{"formula": "C₁₁H₈Fe₂O₇S₂", "sg": "P-1, triclinic", "case": "57Fe Mössbauer resonance", "xc": "r²SCAN+rVV10", "mean isomer shift δ (vs. α-Fe) [mm/s]": -0.20}
{"formula": "K2CuUCl8", "sg": "P2/m", "xc": "r²SCAN+U", "magnetization M [Bohr magnetons per atom]": 0.08}
{"formula": "La₂PtGa₇", "sg": "P4mm, tetragonal", "xc": "r2SCAN", "shear modulus μ [GPa]": 38.2, "E-modulus [GPa]": 99.8, "ν": 0.30, "density [g/cm3]": 7.91, "bulk modulus B [GPa]": 85.0, "universal anisotropy factor AU": 0.17}
{"formula": "SnGe₃O₈", "sg": "Immm, orthorhombic", "case": "Ge self-interstitial", "xc": "r²SCAN with HSE06 band edges", "remark": "further charges may be stable", "(+4/+2) thermodynamic transition level above the valence band edge [eV]": 2.19, "(+4/+2) thermodynamic transition level below the conduction band edge [eV]": 1.09, "(+2/+1) thermodynamic transition level above the valence band edge [eV]": 3.21, "(+2/+1) thermodynamic transition level below the conduction band edge [eV]": 0.07, "(+1/0) thermodynamic transition level above the valence band edge [eV]": 3.26, "(+1/0) thermodynamic transition level below the conduction band edge [eV]": 0.02}